Calculated properties

Q: What does r²SCAN+U+rVV10 give for Cs3CoCl5 (I4/mcm, No. 140)?
A: The phonon cutoff frequency is 332 1/cm, the ω_LO,max at Γ is 332 1/cm, the mean vibrational frequency is 115 1/cm, the Debye temperature θ_D from the average phonon frequency is 221 K, the widest gap in the phonon density of states is 137 1/cm and the zero-point energy (ZPE) is 21.4 meV atom⁻¹.

Task: estimate the r²SCAN+rVV10 result for C13H15NO3 (Cc, No. 9).
Answer: energy separation ΔE to the next valence band 0.00 eV

Q: What does HSE06 + SOC give for electrons in BaPtO2 (Cmcm)?
A: The Seebeck coefficient S at T = 300 K and doping concentration 1e+18 cm⁻³ is -440 μV/K, the Seebeck coefficient S at T = 300 K and doping concentration 1e+19 cm⁻³ is -246 μV/K, the Seebeck coefficient S at T = 300 K and doping concentration 1e+20 cm⁻³ is -86 μV/K and the Seebeck coefficient S at T = 300 K and doping concentration 1e+21 cm⁻³ is -22 μV/K.

Q: What does r2SCAN give for MnCo5Ga2 (I4/mmm, No. 139)?
A: The magnetic moment is 1.31 μB per atom.